First-principles data

When the (010) surface of lanthanum bismuth selenide La5Bi4Se [#71] is calculated with r2SCAN, the workfunction is 3.29 eV.
We ran r2SCAN on intermetallic La4ZrZn5 [#123] and found that its Bader volume averaged over La sites is 25.4 Å3, its Bader volume averaged over Zr sites is 18.7 Å3 and its Bader volume averaged over Zn sites is 25.1 Å3.
When the (101) surface of Sc4GeS3 [#139] (terminated by ScS over ScS and ScGe and, on the other side, terminated by ScS over ScGe) is calculated with r2SCAN, the average surface formation energy is 1.03 J m-2 and the tensile surface stress averaged over both faces and all in-plane directions is 0.9 N/m.
When Dy3CoAlS7 [P63] is calculated with r2SCAN, the electron effective mass m* is 7.20 m_0.